Calculations on Si$_{5}$Sr$_{4}$Zn$_{3}$ [P$\bar{6}$m2, No. 187] with r2SCAN meta-GGA yield an unscreened intraband plasma energy of 3.50 eV, a minimum unscreened plasma energy over polarizations of 0.43 eV, an energy of the lowest-lying plasmon of 12.24 eV, an opaque-surface solar absorptance α$_{sol}$ of 55 %, a VLT (10 nm film) of 36 % and a spectral extent of optical hyperbolicity of 0.55 eV.
With r2SCAN meta-GGA, we obtain for IrRhTi [P6$_{3}$/mmc, No. 194] an unscreened intraband plasma energy of 4.23 eV, a minimum unscreened plasma energy over polarizations of 3.57 eV, an energy of the lowest-lying plasmon of 10.44 eV, an opaque-surface solar absorptance α$_{sol}$ of 41 %, a VLT (10 nm film) of 10 % and a spectral extent of optical hyperbolicity of 0.05 eV.
With r2SCAN meta-GGA, we obtain for CGeNbV [P$\bar{3}$m1, No. 164] an unscreened intraband plasma energy of 4.33 eV, a minimum unscreened plasma energy over polarizations of 3.81 eV, an energy of the lowest-lying plasmon of 21.50 eV, a −Re(ε)/Im(ε) at a wavelength of 633 nm of 0.03, an opaque-surface solar absorptance α$_{sol}$ of 42 % and a VLT (10 nm film) of 27 %.
With r2SCAN meta-GGA, we obtain for HgLi$_{4}$Mg$_{2}$Tl [P$\bar{4}$m2, No. 115] an unscreened intraband plasma energy of 6.20 eV, a minimum unscreened plasma energy over polarizations of 5.82 eV, an energy of the lowest-lying plasmon of 2.09 eV, a width Δ(ħω) of the transparency band above the plasmon of 0.00 eV, a −Re(ε)/Im(ε) at a wavelength of 633 nm of 1.7 and an opaque-surface solar absorptance α$_{sol}$ of 28 %.